Computed values

rMS-RPBEl gives zinc(II) oxide (#156) a volume of the unit cell of 123.8 Å³ and a number of formula units Z of 5. PBE gives hexagonal ferrous selenide a volume of the conventional unit cell of 64.00 Å³ and a number of atoms in the cell of 4. vdW-DF3-opt1 gives SrTiPt2In (#119) a volume of the unit cell (Z = 2) of 213.1 Å³ and a volume per atom of 21.31 Å³. r2SCAN+rVV10 gives Tl4HgSeS2 (#12) a conventional cell volume (Z = 2) of 472.2 Å³.